Computed values

Cu3RbS2 (C2/m) / r²SCAN / root-mean-square displacement of Rb along one axis at 0 K: 0.051 angstrom / root-mean-square displacement of Cu along one axis at 0 K: 0.056 angstrom / root-mean-square displacement of S along one axis at 0 K: 0.054 angstrom